Calculated properties

Task: estimate the r2SCAN meta-GGA result for LiGeTaO$_5$ (space group P2$_1$/c).
Answer: elastic constant (C44) 52.8 GPa, elastic constant (C55) 96.5 GPa, elastic constant (C66) 49.8 GPa, elastic constant (C15) 55.1 GPa, elastic constant (C25) -8.1 GPa and elastic constant (C35) -17.4 GPa

Task: estimate the r2SCAN+D3(BJ)-ATM result for the Cd$_5$S$_3$SeTe(010) surface (space group Imm2) (film thickness 8.5 Å).
Answer: theoretical smallest direct gap 1.408 eV

Task: estimate the r2SCAN meta-GGA result for the Sn$_2$Ba$_3$(102) surface (space group P4$_3$2$_1$2) (terminated by Ba over Ba and 2 Ba).
Answer: theoretical gap at face 0.22 eV

Q: What does r2SCAN+rVV10 give for BaLi$_2$Te$_2$ (space group Pnma)?
A: The formation energy is -1.54 eV per atom.

Task: estimate the r2SCAN meta-GGA result for RhSbSe (space group Pca2$_1$).
Answer: volume 20.1 Å³ per atom

Task: estimate the r2SCAN meta-GGA result for rubidium carbonate (space group P2$_1$/c).
Answer: rms displacement at 298 K (O, a) 0.135 Å, rms displacement at 298 K (O, b) 0.144 Å and rms displacement at 298 K (O, c) 0.200 Å

Q: What does HSEsol give for NbTiLu$_2$O$_7$ (space group Cm)?
A: The largest spin moment on one atom is 0.555 μB.

Task: estimate the r2SCAN meta-GGA result for Ba3Y2F12 (space group P4/mbm).
Answer: depth of the self-trapped hole's level 4.69 eV and hole self-trapping energy 1.872 eV

Task: estimate the r2SCAN+rVV10 result for cubic NiMnSb (111) on a hexagonal Ho (0001) substrate.
Answer: work of separation 3.06 J/m², shortest distance across 2.81 Å and contact potential 0.45 eV

Task: estimate the r2SCAN+rVV10 with HSE06 band edges result for F-43m AlAs(110) on P-4m2 AlInAs2(112) [zincblende (110)] (remark: not checked against measurements).
Answer: valence offset (film less substrate) -0.51 eV and conduction offset (film less substrate) 0.07 eV

Q: What does r2SCAN with HSE06 band edges give for aluminum replacing tin (AlSn) in stannite CZTS (under the most favorable growth conditions for the defect)?
A: The formation energy with Fermi level at valence band top (charge 0) is 0.86 eV and the formation energy with Fermi level at valence band top (charge -1) is 0.94 eV.

Q: What does r2SCAN meta-GGA give for InMnMoC (space group P$\bar{3}$m1)?
A: The states at the Fermi level is 0.31 per eV per atom.

Q: What does r2SCAN meta-GGA give for BiFePbSrO$_6$ (space group F$\bar{4}$3m) (remark: not the ground state; doubtful: the run may have ended in a false, metastable or unconverged electronic or spin state)?
A: The density is 8.036 g/cm³, the mean distance to the nearest neighbour is 2.111 Å, the lattice constant a is 8.153 Å and the mean distance from the Bi site to its 6 nearest neighbours is 2.200 Å.

Task: estimate the r2SCAN meta-GGA result for TiMn2Al5 (space group I4/mmm).
Answer: field gradient Vzz (Ti) -0.52 ×10²¹ V/m², field gradient's asymmetry (Ti) 0.00, quadrupole coupling size (Ti) 3.13 MHz, highest NQR line (Ti) 0.671 MHz, field gradient Vzz (Mn) 3.78 ×10²¹ V/m² and field gradient's asymmetry (Mn) 0.00

Q: What does r2SCAN meta-GGA give for IrFeSi (space group Pnma)?
A: The mean Bader charge (Fe) is 0.53 e, the mean Bader charge (Ir) is -1.42 e and the mean Bader charge (Si) is 0.89 e.

Task: estimate the LAK result for AlLiCs$_2$H$_6$ (space group Fm$\bar{3}$m) (with the lattice vectors of Rb$_2$LiAlH$_6$).
Answer: hole mass (harmonic mean over directions) 0.854 m_e and median energy of the optical transitions 8.196 eV

Q: What does MACE-MPA-0 (machine-learned potential) give for Mg$_3$ScLuLa (space group I4/mmm)?
A: The lowest optical phonon at the zone centre (negative if imaginary) is 41.14 cm⁻¹.

Task: estimate the vdW-DF result for Pd$_5$Co (space group P$\bar{6}$m2) (biaxially strained by +1.6% in the (0001) plane).
Answer: net magnetic moment 0.53 μB per atom

Task: estimate the r2SCAN meta-GGA result for Ir$_2$NbHfCa (space group I$\bar{4}$m2).
Answer: reflectance (450 nm) 40 %, reflectance (550 nm) 40 %, reflectance (633 nm) 44 % and reflectance (650 nm) 46 %

Task: estimate the HSE06 hybrid DFT result for AuZnF$_6$ (space group P2$_1$/c).
Answer: theoretical band gap 2.11 eV

Q: What does r2SCAN+rVV10 and r2SCAN give for Cd4Se3S (space group Pmn21)?
A: The mean longitudinal polar phonon is 28 meV.

Task: estimate the r2SCAN meta-GGA result for Rh$_3$Ni$_3$Zr$_2$ (space group Pmmm).
Answer: net magnetic moment 0.23 μB per atom

Q: What does r2SCAN+DMFT at 600 K with a fixed double counting, paramagnetic give for CrCsN$_2$ (space group Fd$\bar{3}$m) (double counting: fixed, bands: r2scan, kelvin: 600)?
A: The paramagnet's gap by DMFT is 0.0 eV, the mass enhancement by DMFT is 1.21, the electronic heat capacity coefficient γ by DMFT, per formula unit is 4.6 mJ/(mol K²), the paramagnet's largest lasting local moment along one axis by DMFT is 0.20 μB and the largest instantaneous local moment along one axis by DMFT is 1.78 μB.

Task: estimate the r2SCAN+rVV10 with HSE06 band edges result for Ir(001) on Bi2O3(010) (bismite structure).
Answer: electron barrier 1.47 eV